Calculated properties

Calculations on Zn4MgS3O2 in Imm2, orthorhombic with PBEsol (remark: doubtful) yield a static ε_r of 10.1.